* monoclinic SnAl₂ZnN₄ in Pm: HISS CBM effective mass 0.27 m0
* BaZrCl6 in C2/c: r2SCAN+rVV10 CBM effective mass 4.20 m0
* tetragonal PdLi₂H₄ in I4/mmm: mBJ CBM effective mass 0.43 m0
* tetragonal Ba₄SbSe₂Br in I4/mmm: HISS (remark: doubtful) CBM effective mass 0.37 m0
* orthorhombic YScN₂ in Pmm2: r2SCAN (remark: doubtful) CBM effective mass 0.22 m0
* trigonal IrLiCsF₆ in P312: r2SCAN CBM effective mass 46.00 m0
* orthorhombic MnLuTlSe₃ in Cmcm: r2SCAN+rVV10 CBM effective mass 1.60 m0
* monoclinic Bi₂PrRb₃Se₆ in C2/m: r2SCAN+rVV10 CBM effective mass 0.63 m0
* monoclinic Be₂Li₃NaS₄ in Cm: optB88-vdW (remark: doubtful) CBM effective mass 0.77 m0
* monoclinic VBa₂OF₆ in Cc: r2SCAN+U CBM effective mass 3.40 m0
* Tl3DyBi2S6 in C2/m: r2SCAN+rVV10 CBM effective mass 0.28 m0
* monoclinic Ca₂SiO₄ in P2₁/c: r2SCAN CBM effective mass 0.50 m0